1. AgFe2GaTe4 (space group I-42m), at 300 K: r2SCAN+rVV10 phonon frequency below which 50% of the heat is carried 26 cm^-1, phonon frequency below which 90% of the heat is carried 78 cm^-1
2. MgCa4Te5 (space group R-3m), at 300 K: r2SCAN+rVV10 phonon frequency below which 50% of the heat is carried 52 cm^-1, phonon frequency below which 90% of the heat is carried 98 cm^-1